Simulation summary

Crystal  Space group  System  Method  Remark  Result
MgSe0.378Te0.622  #216  random substitutional alloy  r2SCAN+rVV10  -  heat of mixing 14.4 meV/atom; interaction parameter Ω 0.122 eV per shared site; crystallographic density Dx 3.65 g/cm^3; departure of the cell volume from Vegard's law (positive if larger) -0.3 %
MoTeSe  P63mc  -  r2SCAN+rVV10  -  crystallographic density Dx 7.29 g/cm^3; energy relative to competing phases 24 meV/atom; cohesion energy 4.24 eV/atom
La4RuIr  #65  -  DFT-r2SCAN  -  principal component of the electric field gradient at the ruthenium site -3.27 ×10²¹ V/m²; EFG asymmetry parameter η at the Ru site 0.81; Ru quadrupolar coupling magnitude 36.3 MHz; highest nuclear quadrupole resonance frequency of ruthenium 9.92 MHz
Ba2RuIrGa6  #225  -  DFT-r2SCAN  -  L* value 73; CIELAB a* 0.00; CIELAB b* -1; chroma C* 1
MnRe2O8  P-3m1  -  PBEsol+DMFT  not the ground state  maximum long-time d-shell magnetic moment in the paramagnetic phase 4.748 Bohr magnetons; max. d-shell μ_inst 4.775 Bohr magnetons
cubic Ti2C  -  -  r2SCAN+rVV10  -  shear modulus 82 GPa; elastic modulus (E) 207 GPa
CsCuHfSe3  #11  (001) surface  the study of adsorption in HSE06+D4 (starting from r2SCAN+rVV10's structures)  -  energy of adsorption of CO from the D4-corrected HSE06 hybrid functional -0.70 eV
CsH2SI  #51  -  r2SCAN+rVV10  -  Cs 5p PDOS per atom integrated over occupied states 6.0; occupied Cs 5p band centre relative to the VBM -7.24 eV; H 1s PDOS per atom integrated over occupied states 0.6; occupied H 1s band centre relative to the VBM -5.31 eV; S 3p PDOS per atom integrated over occupied states 4.5; I 5p PDOS per atom integrated over occupied states 5.7
NaTl2MnCl5  Cmc21  -  r2SCAN+U+rVV10  -  ΔEf -1.49 eV/atom
TiCoAs  #62  -  r2SCAN + SOC  The undoped crystal's own electrons and holes change the coefficient by 10 μV/K or more up to 10²¹ per cm³ at 300 K, up to 10²¹ at 600 K and up to 10²¹ at 900 K, and the second set's often at heavier doping and lower temperature too. Those values, of which some even have their sign reversed, hang on the overlap, and on giving electrons and holes the same relaxation time. r2SCAN can close a real gap. HSE06 gives these bands no gap  σc/τ (undoped, 300 K) 17 ×10¹⁸ per Ω m s; σc/τ (undoped, 600 K) 26 ×10¹⁸ per Ω m s; σc/τ (undoped, 900 K) 33 ×10¹⁸ per Ω m s
BiNiO(AsO4)  P-1  at 300 K  r2SCAN+U  -  median heat-carrier MFP 53 nm; median vg of heat-carrying phonons 2.3 km s⁻¹; median heat-carrier lifetime 21 ps
Ba2SrPbPt2O6  Cm  -  DFT-HSE06  -  lowest optical-branch frequency at the BZ center (negative for an imaginary mode) 23.39 cm-1
Sr3CoNb2O9  #12  (201) surface, terminated by SrO (out of Sr3O3), with CoNb2O6 beneath, from the bulk band edges  r2SCAN+U  -  conduction band minimum below the vacuum level 1.51 eV
CdAu2F8  #124  temp. 300 K  DFT-r2SCAN  -  lattice thermal conductivity (kL) 1.5 W/m·K; lattice thermal conductivity without isotope scattering 1.5 W/m·K; κph with boundary scattering for 100 nm grains 1.3 W/m·K; phonon thermal diffusivity Dph 0.68 mm²/s; constant-volume volumetric heat capacity ρc_v 2.25 MJ/(m³ K); mode-heat-capacity-weighted average anharmonic linewidth as a percentage of frequency 4.4
Ti8CrSb2  Immm  -  DFT-r2SCAN  -  Sb 5p PDOS per atom integrated over occupied states 3.9; normalized first moment of the occupied Sb 5p projected density of states about EF -4.27 eV
NiPtGe2  Pmc21  -  DFT-r2SCAN  -  Re(ε) at 633 nm 2.6; ε2 at 633 nm 25
BaMgZnIn2  #119  -  DFT-r2SCAN  -  principal component of the electric field gradient at the indium site -4.12 ×10²¹ V/m²; EFG asymmetry parameter η at the In site 0.69; In quadrupolar coupling magnitude 76.9 MHz; highest nuclear quadrupole resonance frequency of indium 12.3 MHz
CrB-type ZrSi  -  -  r2SCAN + SOC  The undoped crystal's own electrons and holes change the coefficient by 10 μV/K or more up to 10²¹ per cm³ at 300 K, up to 10²¹ at 600 K and up to 10²¹ at 900 K, and the second set's often at heavier doping and lower temperature too. Those values, of which some even have their sign reversed, hang on the overlap, and on giving electrons and holes the same relaxation time. HSE06 gives these bands no gap  σc/τ (undoped, 300 K) 300 ×10¹⁸ per Ω m s; σc/τ (undoped, 600 K) 300 ×10¹⁸ per Ω m s; σc/τ (undoped, 900 K) 300 ×10¹⁸ per Ω m s
HfTiCSe  P-6m2  -  DFT-r2SCAN  -  Ti quadrupolar coupling magnitude 3.64 MHz; highest nuclear quadrupole resonance frequency of titanium 0.779 MHz; principal component of the electric field gradient at the carbon site 0.31 ×10²¹ V/m²; EFG asymmetry parameter η at the C site 0.00
Sr3SnAt2  #71  -  r2SCAN+rVV10  -  hole eff. mass (a direction) 0.13 mₑ; hole eff. mass (b direction) 1.4 mₑ; effective hole mass along the crystallographic c axis 2.4 mₑ
ZrSc2Pt3Pd3In3  #44  -  DFT-PBEsol  -  lowest optical-branch frequency at the BZ center (negative for an imaginary mode) 16.41 cm-1
AlGa2P2Sb  #8  +1% biaxial strain parallel to (100)  DFT-HSE06  -  theoretical lowest direct bandgap 1.548 eV
Th2S5  #60  v_Th  r2SCAN with HSE06 band edges  further charges may be stable  number of unpaired electrons per defect of charge +2 0.00; number of unpaired electrons per defect of charge 0 0.00; number of unpaired electrons per defect of charge -1 1; number of unpaired electrons per defect of charge -4 0.00
delafossite CuScO2  R-3m  -  DFT-r2SCAN  -  Fröhlich coupling constant α for electrons 1.30; electron polaron binding energy 89 meV; polaron-renormalized electron effective mass 0.95 mₑ; hole Fröhlich coupling constant 2.21; binding energy E_pol of a hole polaron 154 meV